When PtRuV2 (space group Cmmm) is calculated with r²SCAN, the E_form is -0.46 eV atom⁻¹.